- orthorhombic Mo2NiB2: DFT-r2SCAN unit cell volume 102.1 Å³, number of atoms in the cell 10, volume per atom 10.21 Å³
- GeBi2Se2Te2 (space group Imm2): DFT (LDA) unit cell volume (Z = 2) 411.1 Å³
- In4NP3 (space group R3m, no. 160): GFN1-xTB (tight binding) unit cell volume (hexagonal axes) 584.5 Å³, number of atoms in the cell 24
- Li2HCl (space group R-3m): DFT-r2SCAN unit cell volume (hexagonal axes, Z = 3) 157.8 Å³, volume per atom 13.15 Å³
- RbCsAg2Au2P2 (space group C2): DFT-PBEsol unit cell volume 499.8 Å³, number of atoms in the cell 16
- alpha-cristobalite SiO2 (space group P41212, no. 92): non-SCC DFTB (tight binding) unit cell volume (Z = 4) 162.2 Å³
- ZrSnS4 (space group P-3m1, no. 164): rev-vdW-DF2 unit cell volume (Z = 1) 135.8 Å³
- TlAgScCl6 (space group C2, no. 5): r2SCAN+rVV10 unit cell volume 505.3 Å³, number of formula units Z 2